Simulation summary

Cu2RuO5 (space group Immm, no. 71) by r2SCAN → density 5.66 g/cc, energy relative to competing phases 152 meV/atom, cohesive energy of the solid 4.24 eV/atom, N(EF) 0.59 per eV per atom